* PtYRa2O6 in Fm-3m: r²SCAN states at Fermi level with spin-orbit coupling 0.51 per eV per atom